Formula & Symmetry & System & Method & Surface formation energy [J m-2] \\
\hline
RuIn2 & P4/mmm & (111) surface & r2SCAN & 1.18 \\